Simulation summary

MgZn2Te3 (space group #9); r2SCAN+rVV10; vibrational Helmholtz free energy at 50 K 25 meV per atom; vibrational Helmholtz free energy at 100 K 19 meV per atom; vibrational Helmholtz free energy at 200 K -6 meV per atom; vibrational Helmholtz free energy at 298 K -42 meV per atom; vibrational Helmholtz free energy at 600 K -197 meV per atom; vibrational Helmholtz free energy at 1000 K -461 meV per atom
FeGaSbO6 (space group C2/c); r2SCAN+U; vibrational Helmholtz free energy at 50 K 69 meV per atom; vibrational Helmholtz free energy at 100 K 68 meV per atom; vibrational Helmholtz free energy at 200 K 60 meV per atom; vibrational Helmholtz free energy at 298 K 46 meV per atom; vibrational Helmholtz free energy at 600 K -35 meV per atom; vibrational Helmholtz free energy at 1000 K -198 meV per atom
YWO4 (space group #5); r2SCAN+U; vibrational Helmholtz free energy at 50 K 67 meV per atom; vibrational Helmholtz free energy at 100 K 65 meV per atom; vibrational Helmholtz free energy at 200 K 56 meV per atom; vibrational Helmholtz free energy at 298 K 40 meV per atom; vibrational Helmholtz free energy at 600 K -47 meV per atom; vibrational Helmholtz free energy at 1000 K -217 meV per atom
LiNdTiO4 (space group #129); DFT-r2SCAN; vibrational Helmholtz free energy at 50 K 67 meV per atom; vibrational Helmholtz free energy at 100 K 66 meV per atom; vibrational Helmholtz free energy at 200 K 57 meV per atom; vibrational Helmholtz free energy at 298 K 42 meV per atom; vibrational Helmholtz free energy at 600 K -42 meV per atom; vibrational Helmholtz free energy at 1000 K -208 meV per atom
K2CuAs (space group #63); r2SCAN+rVV10; vibrational Helmholtz free energy at 50 K 21 meV per atom; vibrational Helmholtz free energy at 100 K 15 meV per atom; vibrational Helmholtz free energy at 200 K -12 meV per atom; vibrational Helmholtz free energy at 298 K -50 meV per atom; vibrational Helmholtz free energy at 600 K -210 meV per atom; vibrational Helmholtz free energy at 1000 K -484 meV per atom
CuInGa4Te8 (space group P-42m); r2SCAN+rVV10; vibrational Helmholtz free energy at 50 K 22 meV per atom; vibrational Helmholtz free energy at 100 K 15 meV per atom; vibrational Helmholtz free energy at 200 K -12 meV per atom; vibrational Helmholtz free energy at 298 K -50 meV per atom; vibrational Helmholtz free energy at 600 K -212 meV per atom; vibrational Helmholtz free energy at 1000 K -486 meV per atom
PdAu2O4 (space group P4/ncc); DFT-r2SCAN; vibrational Helmholtz free energy at 50 K 64 meV per atom; vibrational Helmholtz free energy at 100 K 62 meV per atom; vibrational Helmholtz free energy at 200 K 51 meV per atom; vibrational Helmholtz free energy at 298 K 32 meV per atom; vibrational Helmholtz free energy at 600 K -61 meV per atom; vibrational Helmholtz free energy at 1000 K -241 meV per atom
Pt6Si5 (space group #11); DFT-r2SCAN; vibrational Helmholtz free energy at 50 K 37 meV per atom; vibrational Helmholtz free energy at 100 K 33 meV per atom; vibrational Helmholtz free energy at 200 K 15 meV per atom; vibrational Helmholtz free energy at 298 K -14 meV per atom; vibrational Helmholtz free energy at 600 K -142 meV per atom; vibrational Helmholtz free energy at 1000 K -371 meV per atom
Ba2Zr3O8 (space group C2/m); DFT-r2SCAN; vibrational Helmholtz free energy at 50 K 58 meV per atom; vibrational Helmholtz free energy at 100 K 56 meV per atom; vibrational Helmholtz free energy at 200 K 45 meV per atom; vibrational Helmholtz free energy at 298 K 26 meV per atom; vibrational Helmholtz free energy at 600 K -71 meV per atom; vibrational Helmholtz free energy at 1000 K -255 meV per atom
chalcopyrite In0.5Ga0.5P (space group #122); DFT-r2SCAN; vibrational Helmholtz free energy at 50 K 42 meV per atom; vibrational Helmholtz free energy at 100 K 39 meV per atom; vibrational Helmholtz free energy at 200 K 23 meV per atom; vibrational Helmholtz free energy at 298 K -2 meV per atom; vibrational Helmholtz free energy at 600 K -120 meV per atom; vibrational Helmholtz free energy at 1000 K -334 meV per atom
MnSnTeO6 (space group #163); r2SCAN+U; vibrational Helmholtz free energy at 50 K 71 meV per atom; vibrational Helmholtz free energy at 100 K 69 meV per atom; vibrational Helmholtz free energy at 200 K 61 meV per atom; vibrational Helmholtz free energy at 298 K 46 meV per atom; vibrational Helmholtz free energy at 600 K -36 meV per atom; vibrational Helmholtz free energy at 1000 K -199 meV per atom
Cs2IrTe3O12 (space group C2/m); DFT-r2SCAN; vibrational Helmholtz free energy at 50 K 65 meV per atom; vibrational Helmholtz free energy at 100 K 63 meV per atom; vibrational Helmholtz free energy at 200 K 51 meV per atom; vibrational Helmholtz free energy at 298 K 32 meV per atom; vibrational Helmholtz free energy at 600 K -62 meV per atom; vibrational Helmholtz free energy at 1000 K -241 meV per atom
FeRuO4 (space group #14); r2SCAN+U; vibrational Helmholtz free energy at 50 K 71 meV per atom; vibrational Helmholtz free energy at 100 K 70 meV per atom; vibrational Helmholtz free energy at 200 K 63 meV per atom; vibrational Helmholtz free energy at 298 K 49 meV per atom; vibrational Helmholtz free energy at 600 K -29 meV per atom; vibrational Helmholtz free energy at 1000 K -187 meV per atom
RbAuBr2Cl2 (space group #15); r2SCAN+rVV10; vibrational Helmholtz free energy at 50 K 21 meV per atom; vibrational Helmholtz free energy at 100 K 13 meV per atom; vibrational Helmholtz free energy at 200 K -16 meV per atom; vibrational Helmholtz free energy at 298 K -57 meV per atom; vibrational Helmholtz free energy at 600 K -227 meV per atom; vibrational Helmholtz free energy at 1000 K -511 meV per atom
U(PO4)Cl (space group Cmcm); r2SCAN+U; vibrational Helmholtz free energy at 50 K 75 meV per atom; vibrational Helmholtz free energy at 100 K 73 meV per atom; vibrational Helmholtz free energy at 200 K 62 meV per atom; vibrational Helmholtz free energy at 298 K 43 meV per atom; vibrational Helmholtz free energy at 600 K -49 meV per atom; vibrational Helmholtz free energy at 1000 K -224 meV per atom
BaAg2SnSe2S2 (space group #5); r2SCAN+rVV10; vibrational Helmholtz free energy at 50 K 24 meV per atom; vibrational Helmholtz free energy at 100 K 16 meV per atom; vibrational Helmholtz free energy at 200 K -11 meV per atom; vibrational Helmholtz free energy at 298 K -50 meV per atom; vibrational Helmholtz free energy at 600 K -212 meV per atom; vibrational Helmholtz free energy at 1000 K -486 meV per atom